First-principles data

When graftonite-type trimanganese bis(orthophosphate) is calculated with r²SCAN+U, the shear modulus is 37.8 GPa, the elastic modulus is 98.4 GPa, the ν is 0.30, the ρ is 3.76 g/cm³, the bulk modulus under hydrostatic loading is 82.5 GPa and the A^U is 0.31. As measured, Mn3(PO4)2 (phase not stated) has a density of 3.798 g/cm³ (X-ray cell).
When LaY3Ru [Cm] is calculated with r²SCAN, the shear modulus is 15.8 GPa, the elastic modulus is 42.0 GPa, the ν is 0.33, the ρ is 5.72 g/cm³, the bulk modulus under hydrostatic loading is 37.7 GPa and the A^U is 2.7.
When YSc2Al3 [P4/mmm] is calculated with r²SCAN, the shear modulus is 44.1 GPa, the elastic modulus is 111 GPa, the ν is 0.25, the ρ is 3.50 g/cm³, the bulk modulus under hydrostatic loading is 75.1 GPa and the A^U is 4.7.
We ran r²SCAN on BaCuIrO6 [C2] and found that its shear modulus is 28.8 GPa, its elastic modulus is 77.2 GPa, its ν is 0.34, its ρ is 6.13 g/cm³, its bulk modulus under hydrostatic loading is 78.0 GPa and its A^U is 1.1.
We ran r²SCAN+rVV10 on Ca(N3)2·2H2O [P21/c] and found that its shear modulus is 20.5 GPa, its elastic modulus is 53.4 GPa, its ν is 0.30, its ρ is 2.08 g/cm³, its bulk modulus under hydrostatic loading is 40.9 GPa and its A^U is 1.2.
We ran r²SCAN+U on Sr2WMoO6 [P2_1/c] and found that its shear modulus is 73.7 GPa, its elastic modulus is 193 GPa, its ν is 0.31, its ρ is 7.05 g/cm³, its bulk modulus under hydrostatic loading is 171 GPa and its A^U is 0.51.
When chalcopyrite silver selenogallate [I-42d] is calculated with r²SCAN+rVV10, the shear modulus is 14.8 GPa, the elastic modulus is 41.2 GPa, the ν is 0.39, the ρ is 5.69 g/cm³, the bulk modulus under hydrostatic loading is 59.9 GPa and the A^U is 0.61. When it is measured, the density is 5.84 g/cm³ (chalcopyrite, X-ray) and the bulk modulus is 65 GPa (chalcopyrite).
We ran r²SCAN+U on Co3OF5 [P-1] and found that its shear modulus is 40.4 GPa, its elastic modulus is 109 GPa, its ν is 0.35, its ρ is 4.71 g/cm³, its bulk modulus under hydrostatic loading is 121 GPa and its A^U is 2.8.